DFT-r2SCAN gives KB21H18 in P63/m a total spin moment of 0.00 μB/formula unit.
HSEsol gives V<sub>6</sub>O<sub>13</sub> (hexavanadium tridecaoxide) in C2/m, #12 a total magnetic moment per formula unit of 4.00 μB.
r²SCAN+rVV10 predicts that K3Sc3CrTe8 in R-3m has a magnetic moment per formula unit of 0.00 μB.
rev-vdW-DF2 gives Sb<sub>5</sub>Te<sub>11</sub> in R-3m, #166 a net magnetic moment of 0.00 μB per formula unit.
r²SCAN+U predicts that TlCrCl<sub>3</sub> (thallium chromium chloride) in P3<sub>1</sub>21, #152 has a total magnetic moment per formula unit of 4.0 μB.
DFT-r2SCAN gives Ti2Ta in P-1 a net magnetic moment of 0.1 μB per formula unit.
DFT-r2SCAN gives CaLaC<sub>4</sub> (calcium lanthanum carbide) in C2/m, #12 a total magnetic moment per formula unit of 0.00 μB.
BEEF-vdW gives szomolnokite (FeSO4·H2O) in C2/c (remark: in its own antiferromagnetic order) a magnetic moment of 0.00 μB/formula unit.
DFT-HSE06 gives SrAcAlGeO<sub>6</sub> in F-43m, #216 a total spin moment per formula unit of 0.00 μB.
DFT-r2SCAN predicts that Mn<sub>5</sub>Ge<sub>3</sub> (manganese germanide) in I4/mcm, #140 (remark: other calculations of this phase find no net moment) has a total spin moment of 15.55 μB per formula unit.
r²SCAN+rVV10 predicts that Ta<sub>2</sub>Te<sub>3</sub> (tantalum telluride) in P6<sub>3</sub>/mmc, #194 has a magnetic moment per formula unit of 0.00 μB.
DFT-r2SCAN predicts that Fe<sub>2</sub>Te<sub>3</sub>Se in R-3, #148 has a total spin moment of 1.23 μB/formula unit.
r²SCAN+D4 gives LaF<sub>3</sub> (lanthanum fluoride) in P6<sub>3</sub>/mmc, #194 a total spin moment per formula unit of 0.00 μB.
DFT-r2SCAN gives the Mg-Zr-Co-Rh compound MgZrCoRh in F-43m, #216 a total magnetic moment of 0.00 μB/formula unit.
r²SCAN+U predicts that FeHPO<sub>3</sub> (iron(II) phosphite) in Cmc2<sub>1</sub>, #36 has a net magnetic moment of 0.00 μB/formula unit.
DFT-PBEsol predicts that RhH2 in Fm-3m has a net magnetic moment of 0.00 μB/formula unit.
DFT-HSE06 gives wolframite-type InVO4 in P2/c a total spin moment per formula unit of 0.00 μB.
DFT-r2SCAN predicts that KNbO<sub>2</sub> (potassium niobium oxide) in Cm, #8 has a magnetic moment of 0.00 μB per formula unit.
DFT-r2SCAN predicts that PtIrO<sub>2</sub> (platinum iridium oxide) in R-3m, #166 has a magnetic moment of 0.00 μB/formula unit.
DFT-r2SCAN gives Cs<sub>2</sub>MnF<sub>4</sub> (cesium tetrafluoromanganate(II)) in I4/mmm, #139 (remark: other calculations of this phase find no net moment) a magnetic moment of 5.00 μB/formula unit.
DFT-r2SCAN predicts that the Ti-Mn-Al compound Ti<sub>4</sub>Mn<sub>2</sub>Al in R-3m, #166 (remark: the magnetic order is undecided) has a magnetic moment of 0.00 μB per formula unit.
DFT-r2SCAN gives LaGeH in Cmcm, #63 a total spin moment of 0.00 μB/formula unit.
DFT (LDA) predicts that the Mn-Co-Al compound MnCo<sub>2</sub>Al<sub>5</sub> in I4/mmm, #139 (remark: another spin order may be lower) has a total spin moment of 1.81 μB/formula unit.
r²SCAN+rVV10 predicts that CdAl<sub>2</sub>SiSe<sub>6</sub> in C2, #5 has a magnetic moment of 0.00 μB/formula unit.
DFT-r2SCAN predicts that testibiopalladite (PdSbTe) has a net magnetic moment of 0.00 μB per formula unit.
DFT-r2SCAN predicts that BaSr<sub>2</sub>Ti<sub>2</sub>O<sub>7</sub> (barium strontium titanium oxide) in I4/mmm, #139 has a total magnetic moment of 0.00 μB/formula unit.
DFT-r2SCAN predicts that LiSmS2 in I41/amd (remark: 4f moments left out) has a total spin moment of 0.00 μB/formula unit.
rev-vdW-DF2 predicts that Pd<sub>2</sub>B (palladium boride) in R-3m, #166 has a total spin moment per formula unit of 0.00 μB.
DFT-r2SCAN predicts that Y2FeIr4Ge3 in P-4m2 has a total spin moment per formula unit of 0.00 μB.
rev-vdW-DF2 predicts that CBrCl<sub>3</sub> in R3m, #160 has a net magnetic moment per f.u. of 0.00 μ_B.
DFT-r2SCAN predicts that LiC6 in Cmmm has a magnetic moment of 0.00 μB/formula unit.
DFT-PBEsol gives USn in Pm-3m (remark: another spin order may be lower) a net magnetic moment of 3.17 μB per formula unit.